According to r²SCAN, quasi-harmonic to first order, at constant pressure, with the electrons' part, if any, Ta3Au2C2 (R-3m) has a heat capacity at constant pressure at 300 K (r2SCAN) of 150.5 J/(mol K).
According to r²SCAN, quasi-harmonic to first order, at constant pressure, with the electrons' part, if any, CoMn3TaSc (No. 198) has a heat capacity at constant pressure at 300 K (r2SCAN) of 142.8 J/(mol K).
At the r²SCAN, quasi-harmonic to first order, at constant pressure, with the electrons' part, if any level, TiCa6O8 (No. 225) shows a heat capacity at constant pressure at 300 K (r2SCAN) of 309 J/(mol K).
At the r²SCAN, quasi-harmonic to first order, at constant pressure, with the electrons' part, if any level, Fe3MnTa2 (No. 194) shows a heat capacity at constant pressure at 300 K (r2SCAN) of 142.8 J/(mol K).
According to r²SCAN, quasi-harmonic to first order, at constant pressure, with the electrons' part, if any, AlSbO4 (No. 60) has a heat capacity at constant pressure at 300 K (r2SCAN) of 101.4 J/(mol K).
According to r²SCAN, quasi-harmonic to first order, at constant pressure, with the electrons' part, if any, LiMgMn2GeAs (P4mm) has a heat capacity at constant pressure at 300 K (r2SCAN) of 143.4 J/(mol K).
At the r²SCAN, quasi-harmonic to first order, at constant pressure, with the electrons' part, if any level, Fe8CoZn3O16 (No. 115) shows a heat capacity at constant pressure at 300 K (r2SCAN) of 560 J/(mol K).
According to r²SCAN, quasi-harmonic to first order, at constant pressure, with the electrons' part, if any, YZr3N4 (C2/m) has a heat capacity at constant pressure at 300 K (r2SCAN) of 164.0 J/(mol K).